DFT results

Calculations on La6Ge2RuS14 (space group P3) with r2SCAN yield a hole–LO-phonon Fröhlich coupling αh of 8.04 and an averaged LO-phonon energy ELO of 28 meV.
Calculations on CsBr3 (space group Pnma) with r2SCAN+rVV10 and r2SCAN yield a hole–LO-phonon Fröhlich coupling αh of 7.24 and an averaged LO-phonon energy ELO of 14 meV.
Calculations on monoclinic LaTaO4 with r2SCAN yield a hole–LO-phonon Fröhlich coupling αh of 4.65, a hole polaron stabilization energy of 342 meV and an averaged LO-phonon energy ELO of 69 meV.